Calculated properties

crystal, symmetry, functional, calculated VBM–CBM gap [eV]
Zr2Au4ZnAl, No. 164, HSE, 0.00
Tl3Br7F, No. 8, HSE, 0.25
Ti5O2, No. 15, HSE, 0.00
Au2CmBr5, P-1, r2SCAN+rVV10, 1.27